{"formula": "Ca9Sn3O2", "sg": "P-3m1", "xc": "AMSET without the carriers' screening of phonons (r²SCAN's bands fitted to HSE06's, with spin-orbit coupling)", "hole mobility at 600 K (AMSET) [cm2/V·s]": 9, "p-type PF_max (AMSET, 600 K) [μW/(cm K²)]": 10.4, "AMSET-predicted Seebeck coefficient α at n_h = 10¹⁹ cm⁻³ and T = 600 K [μV K⁻¹]": 431, "maximum p-type thermoelectric figure of merit at 600 K (assumed κ_L)": 0.43, "second-best-axis μ_p at 600 K computed with AMSET [cm2/V·s]": 8, "inverse hole lifetime due to polar phonons in the impurity-free crystal at 600 K [per ps]": 136.9}